Calculated properties

SrAu₃Ni₂ (space group P6/mmm) was studied in r2SCAN+rVV10, where its magnetic moment equals 0.49 μB/formula unit.
Within r2SCAN meta-GGA, MgNiP (space group Pnma) is found to have a magnetic moment of 0.00 μB/formula unit.
Within r2SCAN+U, CaMn2F10 (space group C2) (remark: the magnetic order is undecided) is found to have a magnetic moment of 0.00 μB/formula unit.
Within r2SCAN meta-GGA, K₄VSb₃O₁₂ (space group R3̄m) is found to have a magnetic moment of 0.00 μB/formula unit.